Computed values

According to r2SCAN, tetragonal BeSiB₂N₄ (I4̄2m, tetragonal) has a total magnetization of 0.00 μB per formula unit.
At the r²SCAN+rVV10 level, Cu3SiTe (P2/c) shows a total magnetization of 0.00 μB per formula unit.
According to r2SCAN, LiCr2RuO6 (R3) (remark: the magnetic order is undecided) has a total magnetization of 0.00 μB per formula unit.
According to r2SCAN, orthorhombic Sr₂Ni₂GeN (Immm, orthorhombic) (remark: the magnetic order is undecided) has a total magnetization of 1.10 μB per formula unit.
At the r2SCAN level, tetragonal AgCuFe₂Se₄ (I4̄, tetragonal) shows a total magnetization of 0.00 μB per formula unit.
At the BEEF-vdW level, rhombohedral BiFeO3 (R3c) (remark: in its own antiferromagnetic order) shows a total magnetization of 0.00 μB per formula unit.
At the HSEsol level, NbV3Se8 (C2/m) (remark: another spin order may be lower) shows a total magnetization of 4.22 μB per formula unit.
At the r2SCAN level, tetragonal AcRh₆GaGe₃ (I4mm, tetragonal) shows a total magnetization of 0.00 μB per formula unit.
According to r2SCAN, tetragonal Bi₂RuFeO₆ (P4/mmm, tetragonal) (remark: another spin order may be lower) has a total magnetization of 6.18 μB per formula unit.
According to PBEsol, rhombohedral FeMn₂TiO₆ (R3, rhombohedral) (remark: another spin order may be lower) has a total magnetization of 6.00 μB per formula unit.
At the HSEsol level, trigonal PbSi₂O₆ (P3̄1m, trigonal) shows a total magnetization of 0.00 μB per formula unit.
According to SOGGA, tetragonal Ba₂CaRuSe₆ (I4/m, tetragonal) has a total magnetization of 0.25 μB per formula unit.
According to TASK, LiFeHfSnO6 (R3) (remark: not the ground state) has a total magnetization of 5.0 μB per formula unit.
At the r2SCAN level, tetragonal CsYH₄ (P4/nbm, tetragonal) shows a total magnetization of 0.00 μB per formula unit.
At the PBEsol level, monoclinic Na₃LiBe₂F₈ (C2/c, monoclinic) shows a total magnetization of 0.00 μB per formula unit.
According to rVV10, ScVO2Br2 (Pmm2) (remark: other calculations of this phase find no net moment) has a total magnetization of 2.00 μB per formula unit.
According to r2SCAN, orthorhombic KGeTe (Cmcm, orthorhombic) has a total magnetization of 0.00 μB per formula unit.
At the r2SCAN level, tetragonal SrOsB (P4/mmm, tetragonal) shows a total magnetization of 0.00 μB per formula unit.
At the vdW-DF-C09 level, tetragonal CoCu₈ (I4/mmm, tetragonal) (remark: other calculations of this phase find no net moment) shows a total magnetization of 1.14 μB per formula unit.
According to BLYP, orthorhombic CoNi₄Al₃Si₂ (Amm2, orthorhombic) has a total magnetization of 0.29 μB per formula unit.
At the HSE06 level, monoclinic InP₃O₉ (Cc, monoclinic) shows a total magnetization of 0.00 μB per formula unit.
According to PBEsol, MnRuO3 (R3c) (remark: another spin order may be lower) has a total magnetization of 3.01 μB per formula unit.
According to r2SCAN, tetragonal Ti₄CoBi₂ (I4/mcm, tetragonal) (remark: the magnetic order is undecided) has a total magnetization of 0.00 μB per formula unit.
At the PBE level, trigonal YZrN₂Cl (P3m1, trigonal) shows a total magnetization of 0.00 μB per formula unit.
According to PBE, tetragonal Lu₅Pt₂Sn (I4/mcm, tetragonal) has a total magnetization of 0.00 μB per formula unit.
At the r2SCAN level, orthorhombic Ag₃B₅O₉ (P2₁2₁2₁, orthorhombic) shows a total magnetization of 0.00 μB per formula unit.
According to r²SCAN+rVV10, rhombohedral AgScSe₂ (R3m, rhombohedral) has a total magnetization of 0.00 μB per formula unit.
At the r2SCAN level, monoclinic SrTiF₅ (C2/c, monoclinic) (remark: other calculations of this phase find no net moment) shows a total magnetization of 1.00 μB per formula unit.
According to r2SCAN, cubic Ca₃LaO₄ (Pm3̄m, cubic) has a total magnetization of 0.00 μB per formula unit.
According to r2SCAN, cubic CaPaF₆ (Fm3̄m, cubic) (remark: the magnetic order is undecided) has a total magnetization of 1.00 μB per formula unit.
According to r2SCAN, triclinic Na₃Fe₂O₅ (P1, triclinic) has a total magnetization of 1.0 μB per formula unit.
According to r2SCAN, monoclinic Ag₈HgV₇F₄₈ (P2₁/m, monoclinic) (remark: the magnetic order is undecided) has a total magnetization of 1.00 μB per formula unit.